At the r²SCAN+D4 level, Pt3Te4 in #164 shows a volume of the conventional unit cell (7 atoms) of 160.8 Å³.
According to DFT-r2SCAN, BaTh3Cu2Ge4 in #166 has a volume of the conventional unit cell (hexagonal axes, Z = 3) of 760.8 Å³.